[r2SCAN+rVV10] NaPb2PuBr8 (#2): electron DOS effective mass = 9.1 m₀, effective density of states in the conduction band at 300 K = 6.9e+20 cm⁻³, energy of the next same-spin conduction band above the lowest conduction band = 0.01 eV, ΔE from CBM to opposite-spin CBM = 1.56 eV, effective hole mass for density of states calculations = 20 m₀, effective DOS N_v (T = 300 K) = 2.2e+21 cm⁻³
[r2SCAN with HSE06 band edges] Ruddlesden-Popper Sr2TiO4 (I4/mmm), Ti vacancy: triple donor level (3+/2+) above E_v = 0.71 eV, triple donor level (3+/2+) below E_c = 2.81 eV, double donor level (2+/+) above E_v = 0.85 eV, double donor level (2+/+) below E_c = 2.67 eV, donor level (+/0) below E_c = 2.30 eV
[r2SCAN with spin–orbit coupling] wurtz-stannite AgCd2GaS4: intrinsic carrier concentration at 900 K = 2.7e+15 cm⁻³
[PBEsol] InAl7As7P (#8), at 2 GPa: atomic volume = 22.6 Å³/atom
[PET-OMat-S (machine-learned potential)] Mg3Y3PdSi2 (P-62m): G_VRH = 48.59 GPa, VRH-averaged elastic modulus E = 119.2 GPa, elastic stiffness coefficient c11 = 131.7 GPa, elastic stiffness coefficient c12 = 32.30 GPa, elastic stiffness coefficient c13 = 52.91 GPa, elastic stiffness coefficient c33 = 115.9 GPa
[r²SCAN] Rh7Ir2 (#162): small-sphere absorption in water over the 400–700 nm range = 6.3 μm²/μm³, small-sphere absorption in water over the 700–1350 nm range = 1.5 μm²/μm³
[r²SCAN] Sc2SbTe (P63/mmc): enthalpy of formation = -1.27 eV atom⁻¹
[r2SCAN+rVV10 with HSE06 band edges] YSi2(10-10) [P6/mmm]/TiCoSb(110) [F-43m] interface (remark: this method failed a lab check: a barrier's change between two metals on one substrate): n-type barrier height = 0.68 eV, p-type barrier height = 0.72 eV
[r²SCAN] CaAgF5 (P-1): conduction-band effective mass = 4.20 m₀
[r²SCAN] Y2N (#166) (remark: the crystal is unstable): driving force (−ΔE) for reaction with solid copper = 0.72 eV per Cu atom
[r2SCAN+rVV10] NbCu (#59): density = 8.67 g/cm^3, E_hull (compound itself excluded from the hull) = 139 meV atom⁻¹, crystal binding energy relative to isolated atoms = 5.33 eV atom⁻¹, electronic density of states at the Fermi level N(E_F) = 0.55 per eV per atom
[r²SCAN] Tm3Fe4Ge4 (#71), (001) face, terminated by TmGe2 over Tm and, on the other side, terminated by Tm over 2 Fe: avg. surface energy γ_s = 1.58 J m⁻², mean direction-averaged surface stress (tensile positive) = 0.9 N/m
[r2SCAN+U] CsKWF6 (#163): theoretical band gap E_g = 2.32 eV
[r²SCAN] CsSb(AsO4)2 (#147): nearest-neighbour As–O distance = 1.63 Å, nearest-neighbour Sb–O distance = 1.97 Å, nearest-neighbour Cs–O distance = 3.17 Å
[r²SCAN] LaMoAsO (P4/nmm), (101) surface, ending in La over MoO: scalar surface stress ½ Tr f (positive if tensile) = -1.3 N/m
[r2SCAN+rVV10] C14H14IN3O2 (P-1): principal component of the electric field gradient at the iodine site = 130 ×10²¹ V/m², quadrupole asymmetry parameter for iodine = 0.06, size of the I NMR quadrupolar coupling C_Q = 2156 MHz, highest ν_NQR(I) = 646 MHz